| Formula | Space group | Method | Remark | Result |
|---|---|---|---|---|
| tetragonal AuFeHfSi<sub>2</sub> | I-4m2, #119 | LDA | - | unit cell volume 145.0 Å³; number of atoms in the cell 10 |
| Sc5PSe4 | I4/m | r2SCAN | - | unit cell volume (20 atoms) 404.7 Å³ |
| monoclinic P<sub>2</sub>S<sub>6</sub>Zn<sub>2</sub> | C2/m, #12 | vdW-DF3-opt2 | - | conventional cell volume 393.4 Å³; number of atoms in the cell 20 |
| K2PtO2 | Cmc21 | SevenNet-0 (machine-learned potential) | - | unit cell volume 353.2 Å³; number of atoms in the cell 20 |
| orthorhombic TaW | Cmmm, #65 | PBEsol | - | cell volume V (4 atoms) 65.99 Å³ |
| cubic In | Pm-3m, #221 | PBEsol | - | unit cell volume (1 atom) 27.33 Å³ |
| monoclinic Mg<sub>2</sub>Sc<sub>2</sub>Se<sub>5</sub> | C2/m, #12 | r2SCAN+rVV10 | - | conventional cell volume 811.1 Å³; number of atoms in the cell 36; volume per atom 22.53 Å³ |
| CoNi2Si6 | Immm | CHGNet 0.3.0 (machine-learned potential) | - | cell volume V 236.3 Å³; number of atoms in the cell 18; volume per atom 13.13 Å³ |
| Ge3Si2C3 | Fmm2 | r2SCAN+SOC | - | unit cell volume (32 atoms) 427.7 Å³ |
| GaAl2N3 | Cm | PBEsol | - | unit cell volume (Z = 4) 258.3 Å³; volume per atom 10.76 Å³ |
| tetragonal CGe<sub>2</sub>Si<sub>2</sub>Sn | I-4m2, #119 | HSE06 | - | unit-cell volume (12 atoms) 227.8 Å³; volume per atom 18.98 Å³ |
| rhombohedral O<sub>4</sub>TaV | R-3m, #166 | CHGNet 0.3.0 (machine-learned potential) | - | volume of the unit cell (hexagonal axes, 18 atoms) 182.8 Å³ |
| monoclinic AlGaSn | P2<sub>1</sub>/m, #11 | r2SCAN | - | cell volume 126.4 Å³; number of atoms in the cell 6 |
| orthorhombic NaSe | Immm, #71 | r2SCAN | - | cell volume V (8 atoms) 198.5 Å³ |
| orthorhombic Al<sub>4</sub>As<sub>4</sub>BSb | Imm2, #44 | PBEsol | - | volume of the conventional unit cell 440.1 Å³; number of formula units Z 2 |
| hexagonal AgAuCs<sub>2</sub>Te<sub>2</sub> | P-6m2, #187 | N12 | - | volume of the conventional unit cell (6 atoms) 222.3 Å³ |
| rutile O<sub>2</sub>Ru | - | PBEsol | - | unit cell volume 61.45 Å³; number of formula units Z 2 |
| orthorhombic GeHfO<sub>4</sub> | Ima2, #46 | PBE | - | volume of the conventional unit cell 651.5 Å³; number of formula units Z 4 |
| Pb2OS | R-3m | LDA | - | unit-cell volume (hexagonal axes, 12 atoms) 244.3 Å³; volume per atom 20.36 Å³ |
| rhombohedral Al<sub>3</sub>B<sub>4</sub>NdO<sub>12</sub> | - | r2SCAN | - | unit cell volume (hexagonal axes) 552.0 Å³; number of formula units Z 3 |
| trigonal Li<sub>2</sub>PbSb<sub>2</sub>Sr | P-3m1, #164 | r2SCAN+D3(BJ) | - | unit cell volume 157.1 Å³; number of formula units Z 1 |
| tetragonal As<sub>4</sub>In<sub>2</sub>SnZn | I-4, #82 | rev-vdW-DF2 | - | volume of the unit cell 437.4 Å³; number of atoms in the cell 16 |
| monoclinic S<sub>7</sub>V<sub>8</sub> | Pm, #6 | r2SCAN | - | volume of the conventional unit cell (15 atoms) 241.1 Å³; volume per atom 16.07 Å³ |
| Pt2Te2Cl3F | P1 | r2SCAN+rVV10 | - | cell volume 185.2 Å³; number of formula units Z 1; volume per atom 23.15 Å³ |
| monoclinic BRb<sub>3</sub>S<sub>11</sub>Ta<sub>2</sub> | Cc, #9 | r2SCAN+rVV10 | - | unit-cell volume 1741 Å³; number of atoms in the cell 68 |
| TaSeS | P-3m1 | r2SCAN+rVV10 | - | unit cell volume (6 atoms) 124.7 Å³ |
| trigonal CN<sub>5</sub>Ti<sub>5</sub>V | P3m1, #156 | r2SCAN+D3(BJ)-ATM | - | unit cell volume 112.4 Å³; number of formula units Z 1 |
| orthorhombic B<sub>4</sub>Ir<sub>3</sub>La<sub>2</sub>Ru<sub>2</sub> | Fmmm, #69 | r2SCAN | - | conventional cell volume 634.5 Å³; number of formula units Z 4 |
| tetragonal AlCu<sub>8</sub>Ni<sub>2</sub> | I4/mmm, #139 | r2SCAN | - | volume of the conventional unit cell 251.0 Å³; number of formula units Z 2 |
| hexagonal NbS<sub>2</sub> | P-6m2, #187 | r2SCAN+D3(BJ) | - | volume of the unit cell 231.2 Å³; number of atoms in the cell 12 |
| MnCo4Te6 | R-3 | PET-OMat-S (machine-learned potential) | not the ground state | unit cell volume (hexagonal axes, Z = 3) 649.6 Å³ |
| tetragonal Ni<sub>4</sub>Sn<sub>2</sub>Sr | I4/mcm, #140 | r2SCAN | - | unit-cell volume 474.3 Å³; number of formula units Z 4 |